PtCu5 in No. 8, neutral missing Cu atom (site 3 of 5), supercell of 36 atoms, under copper-rich conditions
functional: HSE06
remark: doubtful: it includes the strain energy of another functional's geometry
defect formation energy: 1.03 eV

Ta2Mo3Ni in No. 166
functional: PBEsol
elastic constant C33: 405.9 GPa
elastic constant C44: 62.78 GPa
highest zone-centre vibration of the computed cell: 356.2 cm⁻¹
Poisson's ratio (Hill average): 0.358
longitudinal speed of sound in a polycrystal: 5.255 km/s
transverse speed of sound in a polycrystal: 2.474 km/s